Calculated properties

## Mg2AsN3 [#36]
DFT-r2SCAN results
Debye sound velocity: 4.99 km/s
maximum speed of sound in any direction: 8.34 km/s
slowest speed of sound in any crystal direction: 3.99 km/s
characteristic acoustic impedance of the polycrystalline material: 30.6 MRayl
minimum lattice thermal conductivity at 300 K (Cahill model): 1.37 W m⁻¹ K⁻¹